{"formula": "pyrite-type GeN2", "xc": "r2SCAN", "Pugh's ductility index (B/G)": 1.10, "longitudinal sound velocity [km/s]": 9.64, "transverse sound velocity [km/s]": 6.18, "average elastic wave velocity v_m [km/s]": 6.79, "T_Debye [K]": 989, "glass limit of κ_lat [W/mK]": 2.9}